DFT results

r²SCAN + spin-orbit coupling gives electron transport in Sr4SbAsO (space group No. 107) a Seebeck coefficient at 600 K (doping 1e+18 per cm³) of -446 μV/K, a Seebeck coefficient at 600 K (doping 1e+19 per cm³) of -254 μV/K and a Seebeck coefficient at 600 K (doping 1e+20 per cm³) of -99 μV/K. r²SCAN + spin-orbit coupling gives electron transport in AgSbF6 (space group No. 206) a Seebeck coefficient at 600 K (doping 1e+18 per cm³) of -508 μV/K, a Seebeck coefficient at 600 K (doping 1e+19 per cm³) of -312 μV/K and a Seebeck coefficient at 600 K (doping 1e+20 per cm³) of -133 μV/K. r²SCAN + spin-orbit coupling predicts that hole-type charge carriers in Ca2Ge (space group No. 62) (remark: The undoped crystal's own electrons and holes change the coefficient by 10 μV/K or more up to 10¹⁸ per cm³ at 600 K and up to 10¹⁹ at 900 K, and the second set's often at heavier doping and lower temperature too. Those values, of which some even have their sign reversed, hang on the gap, and on giving electrons and holes the same relaxation time. r2SCAN usually makes a gap too narrow. HSE06 gives these bands a gap of 0.74 eV) has a Seebeck coefficient at 600 K (doping 1e+18 per cm³) of 523 μV/K, a Seebeck coefficient at 600 K (doping 1e+19 per cm³) of 357 μV/K, a Seebeck coefficient at 600 K (doping 1e+20 per cm³) of 173 μV/K and a Seebeck coefficient at 600 K (doping 1e+21 per cm³) of 53 μV/K. r²SCAN + spin-orbit coupling gives hole-type charge carriers in Ga3Sr3SbSi2O14 (space group No. 150) (remark: The holes are so heavy that they may hop rather than move in bands, which the calculation assumes) a Seebeck coefficient at 600 K (doping 1e+18 per cm³) of 839 μV/K, a Seebeck coefficient at 600 K (doping 1e+19 per cm³) of 641 μV/K, a Seebeck coefficient at 600 K (doping 1e+20 per cm³) of 442 μV/K and a Seebeck coefficient at 600 K (doping 1e+21 per cm³) of 244 μV/K. HSE06 + spin-orbit coupling predicts that hole-type charge carriers in Ag2BaGeSeS3 (space group No. 8) has a Seebeck coefficient at 600 K (doping 1e+18 per cm³) of 500 μV/K, a Seebeck coefficient at 600 K (doping 1e+19 per cm³) of 304 μV/K, a Seebeck coefficient at 600 K (doping 1e+20 per cm³) of 131 μV/K and a Seebeck coefficient at 600 K (doping 1e+21 per cm³) of 59 μV/K. r²SCAN + spin-orbit coupling gives hole-type charge carriers in Ga2ZnTe4 (space group No. 111) (remark: The undoped crystal's own electrons and holes change the coefficient by 10 μV/K or more up to 10¹⁸ per cm³ at 900 K, and the second set's often at heavier doping and lower temperature too. Those values hang on the gap, and on giving electrons and holes the same relaxation time. r2SCAN usually makes a gap too narrow. HSE06 gives these bands a gap of 1.08 eV) a Seebeck coefficient at 600 K (doping 1e+18 per cm³) of 586 μV/K, a Seebeck coefficient at 600 K (doping 1e+19 per cm³) of 392 μV/K, a Seebeck coefficient at 600 K (doping 1e+20 per cm³) of 210 μV/K and a Seebeck coefficient at 600 K (doping 1e+21 per cm³) of 81 μV/K. r²SCAN + spin-orbit coupling predicts that electron transport in marcasite FeTe2 (space group No. 58) (remark: The undoped crystal's own electrons and holes change the coefficient by 10 μV/K or more up to 10¹⁹ per cm³ at 600 K and up to 10²⁰ at 900 K, and the second set's often at heavier doping and lower temperature too. Those values, of which some even have their sign reversed, hang on the gap, and on giving electrons and holes the same relaxation time. r2SCAN usually makes a gap too narrow) has a Seebeck coefficient at 600 K (doping 1e+18 per cm³) of 83 μV/K, a Seebeck coefficient at 600 K (doping 1e+19 per cm³) of -416 μV/K, a Seebeck coefficient at 600 K (doping 1e+20 per cm³) of -361 μV/K and a Seebeck coefficient at 600 K (doping 1e+21 per cm³) of -198 μV/K. r²SCAN + spin-orbit coupling predicts that electron transport in La3SbS6 (space group No. 36) has a Seebeck coefficient at 600 K (doping 1e+18 per cm³) of -661 μV/K and a Seebeck coefficient at 600 K (doping 1e+19 per cm³) of -462 μV/K.